First-principles data

crystal & symmetry & system & functional & remark & result \\
\hline
Ag2AlCa6 & Fmmm, No. 69 & - & r2SCAN & - & free-carrier plasma energy without interband screening 2.98 eV; smallest principal value of unscreened ħω_p 2.31 eV; lowest-energy plasmon 3.45 eV; width of the transparency window above the plasmon 0.00 eV; plasmonic quality factor −ε_1/ε_2 at 633 nm 1.8; solar absorptance of an opaque sample 30 % \\
K2LaCeS4 & P2/m & - & r²SCAN+rVV10 & - & electric field gradient (EFG) V_zz at lanthanum nuclei 5.98 ×10²¹ V/m²; La quadrupolar asymmetry parameter η_Q 0.07; size of the La NMR quadrupolar coupling C_Q 29.8 MHz; highest ν_NQR(La) 6.38 MHz \\
Nb3O8Se & C2/m, No. 12 & - & rVV10 & - & ΔH_f -1.96 eV/atom \\
Im-3m W(110) on Pnma GdAlO3(100) & - & - & r²SCAN+rVV10 & - & shortest interatomic distance across the interface 2.00 angstrom; dipole-induced potential shift at the interface 1.22 eV \\
NaAgNpBr6 & P-31c & - & r²SCAN+rVV10 & - & closest Np–Br contact distance 2.77 angstrom; closest Ag–Br contact distance 2.85 angstrom; closest Na–Br contact distance 2.91 angstrom \\
CaSnV2O8 & C2/m & - & r²SCAN shifted to the HSE06 gap & - & direct absorption onset at α = 1 μm⁻¹ 5.07 eV; calculated absorption onset relative to the band gap 0.41 eV; direct absorption onset at α = 10 μm⁻¹ 5.19 eV; optical absorption coefficient for vertical transitions at a wavelength of 589 nm 0.00 per μm; limiting efficiency of a 0.5-micrometre-thick solar cell based on the direct absorption spectrum 0.0 % \\
low-temperature monoclinic BaBiO3 & P21/c & holes & HSE06 + spin-orbit coupling & - & peak relaxation-time-normalized power factor at 300 K 29 ×10¹⁰ W/(m K² s); peak relaxation-time-normalized power factor at 600 K 59 ×10¹⁰ W/(m K² s); peak relaxation-time-normalized power factor at 900 K 80 ×10¹⁰ W/(m K² s) \\
Ca(111)/rhombohedral trifluoride-structured AlF3(01−12) & - & - & r²SCAN+rVV10 with HSE06 band edges & - & Φ_Bn 2.59 eV \\
Ag3PtSr4 & Pmm2, No. 25 & - & r2SCAN & - & DOS(E_F) (with SOC) 0.50 per eV per atom \\
Hg2S4Si & I-42m, No. 121 & - & HSE06 & - & calculated E_g^dir 2.39 eV; calculated E_gap with SO coupling 2.23 eV; calculated E_g^dir (with SOC) 2.37 eV \\
orthorhombic P(010)/B1 HoN(100) interface & - & - & r²SCAN+rVV10 with HSE06 band edges & 4f levels left out & hole barrier from P into HoN -0.15 eV; electron barrier from HoN into P -0.59 eV \\
CoPt6Rh2 & Fmmm, No. 69 & - & r2SCAN & - & net magnetic moment μ 0.64 Bohr magnetons per atom \\